According to PBEsol+DMFT, Cr3Si-type Nb3Sb has an electronic heat capacity coefficient γ of 4.148 mJ/(mol K²). In the lab, it shows a Sommerfeld coefficient of 4.4 mJ/(mol K²) (A15, heat capacity).
At the PBEsol+DMFT level, tetragonal Co5AlPt2Ir4 (I4/mmm) shows an electronic heat capacity coefficient γ of 93.32 mJ/(mol K²).
According to PBEsol+DMFT, hexagonal Co5Ir (P-62m) (+2.4% shear strain between [1-100] and [0001]) has an electronic heat capacity coefficient γ of 68.10 mJ/(mol K²).
According to PBEsol+DMFT, orthorhombic Pt2Mo (Immm) (-1% biaxial strain in the (010) plane) has an electronic heat capacity coefficient γ of 4.614 mJ/(mol K²).
According to PBEsol+DMFT, tetragonal TiSiTe (P4/nmm) has an electronic heat capacity coefficient γ of 0.996 mJ/(mol K²).
According to PBEsol+DMFT, tetragonal Ti2FeSi2 (P4/mbm) has an electronic heat capacity coefficient γ of 24.265 mJ/(mol K²).
At the PBEsol+DMFT level, Co2PtAl3 (P4/mmm) shows an electronic heat capacity coefficient γ of 5.424 mJ/(mol K²).
According to PBEsol+DMFT, the (110) surface of Co4Pt3Pd2Ni (P4/mmm) (3.8 Å film) has an electronic heat capacity coefficient γ of 341.0 mJ/(mol K²).
According to PBEsol+DMFT, tetragonal Co2RhInC (P4/mmm) has an electronic heat capacity coefficient γ of 9.655 mJ/(mol K²).
According to PBEsol+DMFT, CsCl-type InRh (-3% biaxial strain in the (001) plane) has an electronic heat capacity coefficient γ of 1.532 mJ/(mol K²).
At the PBEsol+DMFT level, orthorhombic VW3CN (Imm2) (+3% biaxial strain in the (010) plane) shows an electronic heat capacity coefficient γ of 6.348 mJ/(mol K²).
At the PBEsol+DMFT level, hexagonal PdFeS2 (P-6m2) shows an electronic heat capacity coefficient γ of 12.240 mJ/(mol K²).